Simulation summary

[EAM (force field)] Ta2WNi (P4/mmm): cell volume V (Z = 1) = 61.99 Å³, volume per atom = 15.50 Å³
[r2SCAN+rVV10] IrCu₂ (C2/m, monoclinic): unit cell volume (12 atoms) = 148.8 Å³, volume per atom = 12.40 Å³
[r2SCAN+D4] ilmenite NaBiO₃ (R-3, rhombohedral): cell volume V (hexagonal axes, 30 atoms) = 424.2 Å³
[r²SCAN] Li2CaGeO4 (I-42m): conventional cell volume (16 atoms) = 173.0 Å³
[HSE06] CaLaAlSiN₄ (I-4, tetragonal): cell volume V (16 atoms) = 206.7 Å³
[GGA-PBE] M'-type YTaO₄: volume of the unit cell (12 atoms) = 150.9 Å³, volume per atom = 12.58 Å³
[SevenNet-0 (machine-learned potential)] SnSi₃O₈ (C2, monoclinic): cell volume V = 397.0 Å³, number of formula units Z = 2, volume per atom = 16.54 Å³
[SCAN] Au: volume of the conventional unit cell = 68.32 Å³, number of atoms in the cell = 4
[r²SCAN] K₂Mg(CO₃)₂ (R-3m, rhombohedral): conventional cell volume (hexagonal axes) = 395.3 Å³, number of atoms in the cell = 33
[MACE-MPA-0 (machine-learned potential)] YNi2B2C (I4/mmm): cell volume V = 130.1 Å³, number of formula units Z = 2, volume per atom = 10.84 Å³
[r²SCAN] SiZrTi₂O₈ (P422, tetragonal): unit-cell volume = 115.0 Å³, number of formula units Z = 1
[r²SCAN] NaHS (P2₁/m, monoclinic): conventional cell volume (6 atoms) = 101.1 Å³, volume per atom = 16.85 Å³
[r2SCAN+rVV10] Ta₃TeI₄Cl₃ (P3m1, trigonal): volume of the conventional unit cell (Z = 1) = 321.6 Å³
[r2SCANh] LaLu₃O₆ (R-3, rhombohedral): cell volume V (hexagonal axes, Z = 6) = 864.6 Å³
[r²SCAN] SrVAlS4 (P4/nbm): unit cell volume (14 atoms) = 338.0 Å³
[r²SCAN] FeO₂ (P-31m, trigonal): unit-cell volume = 82.62 Å³, number of atoms in the cell = 9
[PET-OMAD-S (machine-learned potential)] Ni₆MgAlC₂ (P4/mmm, tetragonal): volume of the unit cell (Z = 1) = 105.7 Å³
[SevenNet-0 (machine-learned potential)] Mg₂YbWO₆ (R3, rhombohedral): volume of the unit cell (hexagonal axes, Z = 3) = 347.4 Å³
[HSE06+D3] CaMn₂O₈ (P-3m1, trigonal) (remark: doubtful: it relaxed to a cell whose proportions differ from the given one's by over 8%): conventional cell volume = 177.0 Å³, number of formula units Z = 1, volume per atom = 16.09 Å³
[r²SCAN] MgSiO3 post-perovskite (Cmcm): cell volume V = 162.1 Å³, number of formula units Z = 4, volume per atom = 8.104 Å³
[r²SCAN] AgSiAs (R3m, rhombohedral): cell volume V (hexagonal axes, 9 atoms) = 207.2 Å³, volume per atom = 23.02 Å³
[OFR2] W3Ti (Pm-3n): volume of the conventional unit cell = 127.4 Å³, number of atoms in the cell = 8
[r2SCAN+rVV10] BaPdSc₂Se₆ (C2/m, monoclinic): unit cell volume (40 atoms) = 1169 Å³, volume per atom = 29.23 Å³
[PET-MAD (a learned potential that was trained on r2SCAN), at its own relaxed structure and not DFT's] RuGa₂ (Fddd, orthorhombic): volume of the conventional unit cell (Z = 8) = 334.8 Å³